r²SCAN run on monoclinic NbNpBa₂O₆ (#12) finished: site moments (Np) = 3.16 μB, site moments (Nb) = 0.14 μB
r²SCAN run on delafossite CuEuO₂ finished: site moments (Eu) = 6.06 μB, site moments (Cu) = -0.09 μB, site moments (O) = -0.08 μB
r²SCAN run on Tl2CaIrO6 (P21/c) finished: site moments (Ir) = 0.54 μB
r²SCAN run on monoclinic Pt₄Pd₅Rh (#12) finished: site moments (Rh) = 1.21 μB
r²SCAN+U run on Li2SrNpBr8 (P-1) finished: site moments (Np) = 2.98 μB
r²SCAN run on tetragonal SnYLa (#139) finished: site moments (La) = 0.26 μB, site moments (Y) = 0.23 μB, site moments (Sn) = -0.06 μB
r²SCAN run on tetragonal Ni₂CoHf₃ (#123) finished: site moments (Co) = 1.45 μB, site moments (Ni) = -0.07 μB
r²SCAN run on tetragonal Ir₉CrV₂ (#123) finished: site moments (V) = 0.27 μB, site moments (Cr) = 2.42 μB
r²SCAN+rVV10 run on monoclinic VMnS₄ (#10) finished: site moments (Mn) = 3.08 μB, site moments (V) = 1.18 μB
r²SCAN run on Zr3MnFe8 (R3m) finished: site moments (Mn) = 3.71 μB
r²SCAN+rVV10 run on Ag2NbF8 (C2/m) finished: site moments (Ag) = 0.31 μB
r²SCAN+rVV10 run on rhombohedral Pu₃ScK₄Te₈ (#166) finished: site moments (Pu) = 4.97 μB